compound & functional & remark & result \\
\hline
GaP(110) on top of SrN$_6$(001) & r²SCAN+rVV10 & - & interfacial work of separation 0.57 J/m2; minimum distance across the interface d$_{min}$ 2.09 Å; interfacial dipole energy 0.11 eV \\
Al(110) on top of AlInAs$_2$(112) [zincblende (110)] & r²SCAN+rVV10 & this method failed a lab check: work of separation & interfacial work of separation 0.95 J/m2 \\
I4/mcm Hf2Si(001) on I4/mcm Zr2Si(001) & r²SCAN+rVV10 & - & interfacial work of separation 5.03 J/m2; minimum distance across the interface d$_{min}$ 2.56 Å; contact potential difference V$_{CPD}$ -0.520 eV \\
CoSi$_2$(111) on top of MoP$_2$(111), fit 2 & r²SCAN+rVV10 & - & interfacial work of separation 2.32 J/m2; minimum distance across the interface d$_{min}$ 2.23 Å; contact potential difference V$_{CPD}$ 0.299 eV \\